PBEsol run on In3Al2Ga2Sb2As5 (space group No. 8) finished: formation energy = -0.2 eV/atom
r²SCAN run on LiSrPdF6 (space group No. 5) finished: effective density of valence states at 300 K = 1.8e+21 per cm³, distance to the next valence band of its spin = 1.31 eV, distance to the valence top of the other spin = 1.20 eV
r²SCAN run on Sc5Mg4 (space group P63/mcm) finished: permittivity at 633 nm (ε1) = -2.7, permittivity at 633 nm (ε2) = 16
r²SCAN+rVV10 run on huntite-type SmAl3(BO3)4 (remark: 4f moments left out) finished: net magnetic moment = 0.0 μB/atom
r²SCAN run on Nb2VSi6 (space group No. 21) finished: nearest neighbours (Si–Si) = 2.50 Å, nearest neighbours (V–Si) = 2.52 Å, nearest neighbours (Nb–Si) = 2.58 Å
r²SCAN run on Pd4CuZn8 (space group Pmm2) finished: states at the Fermi level = 0.25 per eV per atom
revTPSS run on L21 Fe2TiGa finished: net magnetic moment = 0.2 μB/atom
r²SCAN+U+rVV10 run on KLiMnBr6 (space group No. 149) finished: electron density of states mass = 7.9 m_e, effective density of conduction states at 300 K = 5.6e+20 per cm³, distance to the next conduction band of its spin = 0.04 eV, distance to the conduction bottom of the other spin = 2.30 eV, hole mass = 4.5 m_e, hole density of states mass = 6.9 m_e
SOGGA run on RbAg3F6 (space group No. 65) finished: formation energy = -1.4 eV/atom
r²SCAN+U run on Ba6La2Fe4O15 (space group No. 9) finished: electron density of states mass = 5.3 m_e, effective density of conduction states at 300 K = 3.1e+20 per cm³, distance to the next conduction band of its spin = 0.00 eV, distance to the conduction bottom of the other spin = 0.09 eV, hole mass = 14 m_e, hole density of states mass = 5.4 m_e
r²SCAN run on TiRhZn2 (space group No. 59) finished: nearest neighbours (Ti–Rh) = 2.59 Å, nearest neighbours (Zn–Zn) = 2.61 Å
r²SCAN run on Zr2(PO4)2(SO4) (zirconium phosphate sulfate) (space group No. 9) finished: energy above hull = 0.0 meV/atom, cohesive energy = 5.95 eV/atom, density = 2.97 g/cm³
r²SCAN with HSE06 band edges run on alpha-bismuth sesquioxide (space group No. 14), O self-interstitial (O_i) finished: zero phonon line (electron capture at charge +2) = 2.17 eV, relaxation energy (electron capture at charge +2) = 0.78 eV, mean phonon energy (electron capture at charge +2) = 51 meV, lower bound on the Huang Rhys factor (electron capture at charge +2) = 15.3, classical barrier to nonradiative capture (electron capture at charge +2) = 0.63 eV, emission peak if radiative (electron capture at charge +2) = 1.40 eV
r²SCAN run on Cu2AlBS4 (space group No. 82) finished: band gap's slope at 300 K (by vibrations at a fixed lattice) = -0.23 meV/K, band gap's zero point shift (by vibrations at a fixed lattice) = -98 meV, band gap's shift at 300 K (by vibrations at a fixed lattice) = -136 meV
r²SCAN run on Hf8Co2Pt (space group No. 12) finished: states at Fermi level with spin-orbit coupling = 0.57 per eV per atom, cohesive energy with spin-orbit coupling = 5.96 eV/atom
r²SCAN+rVV10 run on amorphous Ge-Ga-Sn-W-O (cation ratio Ge:Ga:Sn:W = 30:25:25:20) (remark: a learned potential made the glass) finished: Cahill-Pohl minimum thermal conductivity at 300 K = 0.75 W/(m K), Cahill-Pohl minimum thermal conductivity at high temperature = 0.81 W/(m K), longitudinal speed of sound = 4.07 km/s, transverse speed of sound = 2.27 km/s